First-principles data

When amorphous Si26As14Te48S12 is calculated with r2SCAN+rVV10 (remark: a learned potential made the glass), the S_vib at T = 300 K is 4.65 k_B per atom and the E_ZPE is 33.9 meV/atom.
We ran r2SCAN+rVV10 on amorphous Zr76Hf12Ti12 oxide (remark: a learned potential made the glass) and found that its S_vib at T = 300 K is 2.24 k_B per atom and its E_ZPE is 69.2 meV/atom.